Simulation summary

1. ScInN2 (P-4m2): GGA-PBEsol (remark: without LO-TO splitting) top zone-centre optical mode 589 cm⁻¹
2. cubic NbTa (No. 221): DFT-LDA (remark: without LO-TO splitting) top zone-centre optical mode 199 cm⁻¹
3. tetragonal Cu$_{2}$I$_{4}$SZr (No. 87): r2SCAN+rVV10 (remark: without LO-TO splitting) top zone-centre optical mode 222 cm⁻¹
4. tetragonal AlRu$_{2}$Ta (No. 123): GGA-PBEsol (remark: without LO-TO splitting) top zone-centre optical mode 365 cm⁻¹
5. rhombohedral KLaO$_{2}$ (No. 166): GGA-PBEsol (remark: without LO-TO splitting) top zone-centre optical mode 413 cm⁻¹
6. cubic CuLi$_{2}$Sb (No. 216): GGA-PBEsol (remark: without LO-TO splitting) top zone-centre optical mode 367 cm⁻¹
7. HfTaVC2 (R3m): GGA-PBEsol (remark: without LO-TO splitting) top zone-centre optical mode 670 cm⁻¹
8. cubic Be$_{5}$Pd (No. 216): PET-OMAD-S (machine-learned potential) (remark: without LO-TO splitting) top zone-centre optical mode 878 cm⁻¹
9. tetragonal Cu$_{2}$IrNb (No. 123): PET-MAD-S 1.6 (machine-learned potential) (remark: without LO-TO splitting) top zone-centre optical mode 221 cm⁻¹
10. cubic F$_{2}$Sr, at 20 GPa: GGA-PBEsol (remark: without LO-TO splitting) top zone-centre optical mode 378 cm⁻¹; vs expt.: F2Sr (fluorite, Fm-3m) at ambient pressure: highest zone-centre phonon = 383 cm⁻¹ (300 K)
11. antiperovskite CInSc$_{3}$ (No. 221): r²SCAN (remark: without LO-TO splitting) top zone-centre optical mode 454 cm⁻¹
12. orthorhombic In (No. 64): optB88-vdW (remark: without LO-TO splitting) top zone-centre optical mode 145 cm⁻¹